1. Hf2 Ni3 Zn2 (R-3m): DFT-r2SCAN permittivity at 633 nm (ε1) 0.59, permittivity at 633 nm (ε2) 21